Simulation summary

## LuY in R-3m
SevenNet-l3i5 (machine-learned potential) results
unit cell volume (hexagonal axes): 184.8 Å³
number of atoms in the cell: 6

## Pt4Br7F9 in P2
rev-vdW-DF2 results
unit cell volume: 364.2 Å³
number of atoms in the cell: 20

## Ti2Co2SnSe in P-4m2
r2SCAN results
unit cell volume: 94.26 Å³
number of formula units Z: 1
volume per atom: 15.71 Å³

## rocksalt lutetium monosulfide in Fm-3m
r2SCAN results
unit cell volume: 153.3 Å³
number of formula units Z: 4

## EuCd2P2 in P-3m1
r2SCANh results
unit cell volume (5 atoms): 116.4 Å³

## In2PAs in P-4m2
PBEsol+D3 results
unit cell volume: 107.1 Å³
number of formula units Z: 1

## Y5Ni2Bi in I4/mcm
PBEsol results
unit cell volume (32 atoms): 770.3 Å³

## LiTaIrGa in F-43m
r2SCAN results
unit cell volume (Z = 4): 228.8 Å³